Simulation summary

When InAlP2 (P3m1) is calculated with PET-MAD-S 1.6+D3(BJ) (machine-learned potential), the conventional cell volume is 90.86 Å³ and the number of atoms in the cell is 4.
When tetragonal Ba3 Cl2 In2 O5 (I4/mmm, no. 139) is calculated with r2SCANh, the unit cell volume (24 atoms) is 451.7 Å³.
When monoclinic Ag1 Cu4 Ni5 Sb2 (Cm, no. 8) is calculated with GGA-PBEsol, the unit cell volume (24 atoms) is 307.3 Å³.
When Ta2CrCo5B2 (P4/mbm) is calculated with GGA-PBE, the volume of the unit cell is 219.8 Å³, the number of formula units Z is 2 and the volume per atom is 10.99 Å³.
When tetragonal Na4 O4 Rh1 (I4/m, no. 87) is calculated with MACE-MPA-0 (machine-learned potential), the unit cell volume is 247.1 Å³ and the number of formula units Z is 2.
When tetragonal Au3 Ti1 (I4/mmm, no. 139) is calculated with HSE, the unit cell volume (Z = 2) is 135.2 Å³.
When tetragonal Ge2 Rh2 U1 (P4/nmm, no. 129) is calculated with r²SCAN, the cell volume V is 177.9 Å³, the number of formula units Z is 2 and the volume per atom is 17.79 Å³.
When CsBi (P21/c) is calculated with r2SCAN+rVV10, the unit cell volume (Z = 8) is 783.4 Å³.
We ran r²SCAN on monoclinic Ag2 F6 Sr1 (P2<sub>1</sub>/m, no. 11) and found that its volume of the conventional unit cell (Z = 2) is 266.8 Å³.
We ran WC on ScRuC2 (P4/nmm) and found that its conventional cell volume is 92.42 Å³, its number of atoms in the cell is 8 and its volume per atom is 11.55 Å³.
We ran GGA-PBEsol on trigonal Hg2 Mg2 P4 Sr3 (P-3m1, no. 164) and found that its unit-cell volume (11 atoms) is 263.6 Å³.
When tetragonal Te1 Zn1 (P4<sub>2</sub>/mnm, no. 136) is calculated with Stillinger-Weber (force field), the cell volume is 250.6 Å³ and the number of formula units Z is 4.